Formula & Symmetry & Theory & Result \\
\hline
ordered Mg0.125Hg0.25Zn0.625Se & P3m1 & GGA-PBEsol & volume of the conventional unit cell (16 atoms) 389.5 Å³ \\
calcium titanium oxide (CaTi2O5) & Cmcm & r²SCAN & volume of the conventional unit cell (32 atoms) 474.6 Å³ \\
rubidium palladium selenide (Rb2Pd3Se4) & Fddd & MACE-MPA-0+D3(BJ) (machine-learned potential) & volume of the conventional unit cell (Z = 8) 1873 Å³ \\
intermetallic Y5Cd & P4/mmm & PET-MAD-S 1.6 (machine-learned potential) & volume of the conventional unit cell (6 atoms) 186.1 Å³ \\
Ag8Zn16Al7BO32 & I-42m & r²SCANh & volume of the conventional unit cell (128 atoms) 1510 Å³ \\
Li4Sr3SnGeN6 & Cm & r²SCAN & volume of the conventional unit cell 411.1 Å³; number of formula units Z 2 \\
KGeI3 & R3m & GGA-PBEsol & volume of the conventional unit cell (hexagonal axes, Z = 3) 606.3 Å³ \\
Zn3IrSn8 & Pm-3m & GGA-PBEsol & volume of the conventional unit cell (12 atoms) 282.1 Å³ \\
ZnBeGe2N4 & I-4 & B3LYP & volume of the conventional unit cell 167.8 Å³; number of formula units Z 2 \\
cesium sodium chromium chloride (CsNaCrCl6) & P312 & GGA-PBEsol & volume of the conventional unit cell (9 atoms) 287.1 Å³ \\
Zn2SeTe & P3m1 & Stillinger-Weber (force field) & volume of the conventional unit cell 307.2 Å³; number of formula units Z 3 \\
intermetallic ScTi & Pmma & DFT-LDA & volume of the conventional unit cell (4 atoms) 75.61 Å³; volume per atom 18.90 Å³ \\
PdS2O7 & P21/c & vdW-DF-cx & volume of the conventional unit cell (Z = 4) 620.0 Å³ \\
BaNb2O6 & Pbcn & MACE-MPA-0 (machine-learned potential) & volume of the conventional unit cell (36 atoms) 555.3 Å³ \\
Ir4Sb4Te3S & R3 & r²SCAN & volume of the conventional unit cell (hexagonal axes) 775.5 Å³; number of formula units Z 3 \\
MnP-type NiGe & - & DFT-LDA & volume of the conventional unit cell 102.3 Å³; number of formula units Z 4 \\
praseodymium iron selenide (PrFe2Se4) & Cccm & GGA-PBE & volume of the conventional unit cell (Z = 4) 667.8 Å³ \\
BaZnGaSn2 & I4mm & r²SCAN & volume of the conventional unit cell 261.2 Å³; number of atoms in the cell 10 \\
ordered Sn0.5Ge0.5O2 & Cmmm & revPBE & volume of the conventional unit cell 139.0 Å³; number of atoms in the cell 12 \\
Rb2ZrI6 & Fm-3m & PET-OMat-S (machine-learned potential) & volume of the conventional unit cell 1669 Å³; number of atoms in the cell 36 \\
barium antimonide (BaSb) & P-6m2 & PET-OMAD-S (machine-learned potential) & volume of the conventional unit cell (Z = 2) 165.4 Å³ \\
cadmium tin magnesium sulfide (Cd3Sn2MgS6) & P4mm & rVV10 & volume of the conventional unit cell 308.6 Å³; number of formula units Z 1; volume per atom 25.71 Å³ \\
intermetallic ZrPb2 & Cmcm & HSE & volume of the conventional unit cell (Z = 4) 300.8 Å³ \\
aluminum gallium tungsten oxide (Al3Ga3WO12) & R3 & GGA-PBEsol & volume of the conventional unit cell (hexagonal axes) 542.5 Å³; number of atoms in the cell 57 \\